HfTe4 (P4/mcc, No. 124); r2SCAN+rVV10; bulk modulus: 33 GPa
AgTaWO6 (Ima2, No. 46); r²SCAN; bulk modulus: 114 GPa
Ca2BiVO6 (Cmc21); r²SCAN; bulk modulus: 69 GPa
Li2BaTe2 (P-3m1, No. 164); r²SCAN; bulk modulus: 28 GPa
Ba5Ga2Sb (I4/mcm); r²SCAN; bulk modulus: 23 GPa
ScZr4N4 (I4/m, No. 87); r²SCAN; bulk modulus: 204 GPa
In2Se5 (I4/m, No. 87); r2SCAN+rVV10; bulk modulus: 28 GPa
Zn2ScIn3O8 (R-3m, No. 166); MACE-MPA-0 (machine-learned potential); bulk modulus: 139 GPa